Computed values

Mg2HfTa3N6 (C2/m) | r2SCAN | interband ε2 (3 eV): 7.7 | interband ε2 (5 eV): 3.3
tetragonal MnNa$_2$O$_6$Os (I4/m) | r2SCAN+U | interband ε2 (0.5 eV): 3.3 | interband ε2 (0.75 eV): 3.2 | interband ε2 (1 eV): 2.5 | interband ε2 (1.25 eV): 1.8 | interband ε2 (1.5 eV): 2.1 | interband ε2 (2 eV): 4.6